{"formula": "Hf2Ru", "sg": "P-3m1", "xc": "HSE", "cell volume [Å³]": 110.2, "number of atoms in the cell": 6}